Calculated properties

B3 Co1 V1 (Cmcm)
functional: DFT-r2SCAN
colour CIELAB (L*): 77
colour CIELAB (a*): 2
colour CIELAB (b*): -1
colour CIELAB (C*): 2

Bi1 Ca2 O6 V1 (Cmc2₁), Bi vacancy (Vac(Bi)), growth conditions most conducive to defect formation
functional: r2SCAN with HSE06 band edges
formation energy with Fermi level at valence band top (charge +3): 3.76 eV
formation energy with Fermi level at valence band top (charge +2): 3.37 eV
formation energy with Fermi level at valence band top (charge +1): 3.76 eV
formation energy with Fermi level at valence band top (charge 0): 4.76 eV
formation energy with Fermi level at valence band top (charge -2): 7.33 eV
formation energy with Fermi level at valence band top (charge -3): 9.62 eV

F (Pbca)
functional: SCAN+rVV10
theoretical band gap: 3.4 eV

Cd3 S4 Zn1 (P4̄3m), S-on-Zn antisite (S(Zn))
functional: r2SCAN with HSE06 band edges
zero phonon line (electron capture at charge +1): 1.48 eV
relaxation energy (electron capture at charge +1): 0.55 eV
mean phonon energy (electron capture at charge +1): 23 meV
classical barrier to nonradiative capture (electron capture at charge +1): 0.40 eV
emission peak if radiative (electron capture at charge +1): 0.93 eV
emission width at 300 K (electron capture at charge +1): 0.41 eV

Ba1 Co1 F5(001) (P2₁2₁2₁), terminated by 2 F over BaF
functional: r2SCAN+U
tensile surface stress averaged over directions: 0.7 N/m

As1 Cr1 F1 (Pc)
functional: r2SCAN+rVV10
nearest neighbours (Cr–F): 1.93 Å
nearest neighbours (As–As): 2.48 Å
nearest neighbours (Cr–As): 2.49 Å

Al1 Os3 Si2 Zr3 (P6̄2m)
functional: DFT-r2SCAN
volume: 16 Å³ per atom

Ni5 Pr1 (P6/mmm)
functional: revPBE+D3
remark: 4f moments left out
spin moment of Ni: 0.37 μB

Y3Rh2Ge7 (Cmmm)
functional: DFT-r2SCAN
mean Bader charge (Y): 1.70 e
mean Bader charge (Rh): -1.07 e
mean Bader charge (Ge): -0.43 e

Ge1 Sc4 Se2 (Cmcm)
functional: DFT-r2SCAN
states at the Fermi level per eV per atom of its element (Sc 3d): 0.98
states at the Fermi level per eV per atom of its element (Ge 4s): 0.006
states at the Fermi level per eV per atom of its element (Ge 4p): 0.073
states at the Fermi level per eV per atom of its element (Se 4p): 0.052

C14H24Cu2O18 (P-1)
functional: r2SCAN+rVV10
electron effective mass: 18.00 electron masses

Cr1 Mo1 N3 V1 (P3m1)
functional: DFT-PBEsol
remark: doubtful
transverse speed of sound in a polycrystal: 4.368 km/s
elastic Debye temperature: 700.7 K